DFT results

At the r²SCAN level, CdO2 in P42/mnm shows a magnetic moment of 0.00 μB per formula unit. According to LDA, cubic Ca6AlFeO2 in #225 (remark: doubtful; another spin order may be lower) has a magnetic moment of 2.21 μB per formula unit. At the vdW-DF-C09 level, orthorhombic CoRuNi2Si2 in #31 shows a magnetic moment of 0.01 μB per formula unit. According to r²SCAN, orthorhombic Co6Pd2Sn3Sb in #25 (remark: another spin order may be lower) has a magnetic moment of 8.97 μB per formula unit. According to HSE06, rhombohedral Ag2SnCl6 in #148 has a magnetic moment of 0.00 μB per formula unit. According to r²SCAN, orthorhombic CrRu3 in #25 has a magnetic moment of 0.00 μB per formula unit. According to r²SCAN, cubic Sc3Ti4WTc4Ru4 in #225 has a magnetic moment of 0.00 μB per formula unit. At the r²SCAN level, monoclinic Pt8NiAg in #10 (remark: another spin order may be lower) shows a magnetic moment of 2.05 μB per formula unit. According to r2SCAN+rVV10, orthorhombic ZrTiFeNiSb2 in #24 has a magnetic moment of 0.00 μB per formula unit. At the r²SCAN level, orthorhombic La2Pd2Al in #71 shows a magnetic moment of 0.00 μB per formula unit. According to r²SCAN, monoclinic CoAgSn4 in #15 has a magnetic moment of 0.8 μB per formula unit. At the LDA level, tetragonal Co2Pt2IrAl in #99 (remark: another spin order may be lower) shows a magnetic moment of 3.51 μB per formula unit. At the r²SCAN level, BaRh2GeSi in I4mm shows a magnetic moment of 0.00 μB per formula unit. At the HSE06 level, cubic Ba2CoUO6 in #225 (remark: other calculations of this phase find no net moment) shows a magnetic moment of 3.0 μB per formula unit. According to r²SCAN, antiperovskite Fe3GaC (remark: other calculations of this phase find no net moment) has a magnetic moment of 5.58 μB per formula unit. According to r²SCAN, Mn2BiSb in P4mm (remark: the magnetic order is undecided) has a magnetic moment of 0.00 μB per formula unit.